Simulation summary

HSE06 run on Mn7Fe2O6 [C2/m, monoclinic] (remark: doubtful: the run may have ended in a false, metastable or unconverged electronic or spin state) finished: unit cell volume (Z = 2) = 369.8 Å³
r2SCAN+rVV10 run on ZrSn2O6 [Pca2_1, orthorhombic] finished: unit cell volume = 861.8 Å³, number of formula units Z = 8
r2SCAN run on Ca3AuO [Pm-3m, cubic] finished: unit cell volume = 106.6 Å³, number of formula units Z = 1
r2SCANh+SOC run on In4GaP3Sb2 [R3m, rhombohedral] finished: unit cell volume (hexagonal axes) = 839.8 Å³, number of formula units Z = 3, volume per atom = 27.99 Å³
PBEsol run on CdGeN2 [I-42d, tetragonal] finished: unit cell volume = 207.6 Å³, number of atoms in the cell = 16
rev-vdW-DF2 run on SnGeSb4Te8 [C2/m, monoclinic] finished: unit cell volume = 891.4 Å³, number of formula units Z = 2
r2SCAN run on RhSi2 [Fm-3m, cubic] finished: unit cell volume (12 atoms) = 179.4 Å³, volume per atom = 14.95 Å³
r2SCAN+rVV10 run on Tl3InAs2 [P-1, triclinic] finished: unit cell volume (12 atoms) = 346.1 Å³